DFT results

According to HSE06, KSr3(CO3)4 [R32, no. 155] has a calculated bandgap E_g for a single spin orientation of 6.30 eV. According to HSE06 + spin-orbit coupling, In2SiTe [I-42d, no. 122] has a 600 K thermoelectric power (TEP) without doping of -584 μV K⁻¹ and a 900 K thermoelectric power (TEP) without doping of -394 μV K⁻¹. At the r²SCAN level, La3PdO6 [R-3, no. 148] shows an electric field gradient (EFG) V_zz at lanthanum nuclei of -7.83 ×10²¹ V/m², an asymmetry parameter η of the La EFG tensor of 0.90, an abs(C_Q) for La of 39.0 MHz and a highest nuclear quadrupole resonance frequency of lanthanum of 7.64 MHz. At the r2SCAN+rVV10 level, the (101) surface of Tl5Nb2S4Br9 [Immm] shows a specific surface energy of 0.2 J/m². According to HSE06, a NiAl2O4(110) slab [P4_122, no. 91] (top layer Al, then 2 O, from the bulk band edges) has a surface ionization potential (IP) of 6.7 eV. According to r²SCAN, Cd5SeS4 [R3m] has a ρ_calc of 4.90 g/cm3, an E_hull (compound itself excluded from the hull) of 7 meV/atom and a cohesion energy of 2.76 eV atom⁻¹. At the r2SCAN+rVV10 level, RbAg2BrCl2 [P2_1/m, no. 11] shows an electric field gradient (EFG) V_zz at bromine nuclei of 16.5 ×10²¹ V/m², an asymmetry parameter η of the Br EFG tensor of 0.36, an abs(C_Q) for Br of 123 MHz and a highest nuclear quadrupole resonance frequency of bromine of 62.8 MHz. According to r²SCAN, MgNi2Sn [P6_3/mmc, no. 194] has a formation enthalpy of -0.2 eV atom⁻¹. According to r²SCAN, beta-BiF3 has a m*_DOS (electrons) of 5.2 m₀, an effective DOS N_c (T = 300 K) of 2.9e+20 cm⁻³, a ΔE to next CB of 0.00 eV, a valence-band hole effective mass of 3.3 m₀, a density-of-states mass m_d* for holes of 5.9 m₀ and a valence-band effective DOS at 300 K of 3.6e+20 cm⁻³. According to r2SCAN+rVV10, GeSbS [Pnna] has a bulk modulus divided by modulus of rigidity of 1.94, a longitudinal elastic wave velocity (v_l) of 2.88 km/s, a transverse sound velocity of 1.59 km/s, an average acoustic velocity of 1.77 km/s, a θ_D of 172 K and a minimum lattice thermal conductivity κ_min of 0.36 W/mK. According to r²SCAN, NiZnGa2 [Cmcm] has a plasma frequency ω_p of 5.64 eV, a r.m.s. Fermi speed of 8.40 ×10⁵ m/s, a ρ_0λ product of 13.8 ×10⁻¹⁶ Ω m², a smallest principal plasma frequency of 5.26 eV, a ħω_p (max) of 6.32 eV and a best-axis ρλ of 11.5 ×10⁻¹⁶ Ω m². At the r2SCAN + spin-orbit coupling level, Sc4FeRu3 [I4/mmm, no. 139] shows a m_L(Fe) with spins along the a direction of 0.056 Bohr magnetons. According to r²SCAN, a Sr2YbTaO6(10-1) slab [P2_1/c, no. 14] (top layer O, then O and O) has a vertical relaxation of surface oxygen (negative towards the centre of the slab) of -0.36 Å. According to M11, Sr2SbI [R-3m, no. 166] has a calculated E_g of 5.8 eV. At the r²SCAN level, ScIr4Zn8 [I4/mmm, no. 139] shows a ρ × λ (worst axis) of 15.7 ×10⁻¹⁶ Ω m². According to LDA, AgZn2AlTe4 [I-42m] (remark: doubtful) has a mean high-frequency relative permittivity of 9.474 and a directionally averaged long-wavelength refractive index of 3.078.